First-principles data

At the HSE06+D3(BJ) level, Bi7SbSe12 in Pm (cell parameters taken from Bi7SbS12) shows a theoretical smallest direct gap of 1.290 eV.
According to hybrid DFT (HSE06), ordered AlP0.25As0.25Sb0.5 in Amm2 (cell parameters taken from Ga4PAsSb2) has a theoretical smallest direct gap of 1.290 eV.
According to hybrid DFT (HSE06), zinc-blende AlP ((110) in-plane biaxial strain of -0.5%) has a theoretical smallest direct gap of 4.289 eV. When unstrained AlP (F-43m) is measured, the smallest direct gap is 3.6 eV (298 K).
At the HSEsol level, a (101) slab of Bi2CoTi4 in I4/mcm (t_film = 4.4 Å) (remark: doubtful) shows a theoretical smallest direct gap of 0.315 eV.